Simulation summary

LiTi4N5 [I4/m, tetragonal]
functional: r2SCAN
cell volume (20 atoms): 184.6 Å³

Pd4Ga3Ge [R3, rhombohedral]
functional: r2SCAN
cell volume (hexagonal axes, Z = 3): 357.8 Å³

KRb5Br6 [Cm, monoclinic]
functional: r2SCAN+D4
cell volume: 962.2 Å³
number of formula units Z: 2

HfMoN2 [P-6m2, hexagonal]
functional: PBEsol
cell volume: 42.81 Å³
number of atoms in the cell: 4

Ag2Se3 [Fdd2, orthorhombic]
functional: PBEsol
cell volume: 956.5 Å³
number of formula units Z: 8

ScRh2Sn [P4/mmm, tetragonal]
functional: PBEsol
cell volume: 64.75 Å³
number of formula units Z: 1
volume per atom: 16.19 Å³

Sr4SnO5 [P21, monoclinic]
functional: r2SCAN
cell volume (Z = 8): 1374 Å³

MnFePd [P3m1, trigonal]
functional: SevenNet-0 (machine-learned potential)
remark: not the ground state
cell volume: 38.14 Å³
number of formula units Z: 1
volume per atom: 12.71 Å³

Ca2Rh3Sb [R-3m, rhombohedral]
functional: r2SCAN
cell volume (hexagonal axes, 18 atoms): 342.7 Å³

defect chalcopyrite CdGa2S4 [I-4, tetragonal]
functional: r2SCAN+rVV10
cell volume (Z = 2): 313.2 Å³
volume per atom: 22.37 Å³

LaMgZn2 [P63/mmc, hexagonal]
functional: r2SCAN
cell volume (8 atoms): 179.7 Å³
volume per atom: 22.46 Å³

GeSi8C [R3m]
functional: r2SCAN
cell volume (hexagonal axes, Z = 3): 552.8 Å³

BrCl3 [C2/m]
functional: r2SCAN+rVV10
cell volume: 436.0 Å³
number of atoms in the cell: 16
volume per atom: 27.25 Å³

Mg7Hg7ZnTcSe8S8 [Pm, monoclinic]
functional: r2SCAN+rVV10
cell volume (32 atoms): 801.3 Å³

Na4H3Cl [Pm-3m, cubic]
functional: PET-OMAD-S (machine-learned potential)
cell volume: 138.9 Å³
number of formula units Z: 1

Ca2Nb2O7 [Fd-3m]
functional: r2SCAN
cell volume (88 atoms): 1136 Å³
volume per atom: 12.91 Å³

TaWCr4 [F-43m, cubic]
functional: r2SCAN
cell volume: 318.5 Å³
number of atoms in the cell: 24

Yb2CoNi3Si4 [C222]
functional: r2SCAN
remark: doubtful
cell volume (Z = 2): 295.6 Å³

TiSnS4 [P2/m, monoclinic]
functional: PBE+D3(BJ)
cell volume: 122.4 Å³
number of atoms in the cell: 6

BaAgCuAs2 [I-4m2, tetragonal]
functional: OFR2
cell volume: 213.6 Å³
number of formula units Z: 2

TiPt8 [I4/mmm, tetragonal]
functional: r2SCAN
cell volume: 272.7 Å³
number of formula units Z: 2

ordered Hf0.5Zr0.5N [C2/m, monoclinic]
functional: PBEsol
cell volume (16 atoms): 185.1 Å³

AlNi [R-3m, rhombohedral]
functional: LDA
cell volume (hexagonal axes, Z = 3): 70.77 Å³
volume per atom: 11.80 Å³

Al2HfN3 [P-3m1, trigonal]
functional: r2SCAN
cell volume: 56.64 Å³
number of atoms in the cell: 6
volume per atom: 9.440 Å³